Formula	Space group	Theory	Result
tetragonal RuCu2Zn5	I4/mmm	r2SCAN	closest Cu–Zn contact distance 2.52 Å; closest Ru–Zn contact distance 2.66 Å; first-neighbor distance r(Zn–Zn) 2.66 Å
trigonal TaVI6	P-31m	r2SCAN+U+rVV10	closest Ta–I contact distance 2.79 Å; closest V–I contact distance 2.83 Å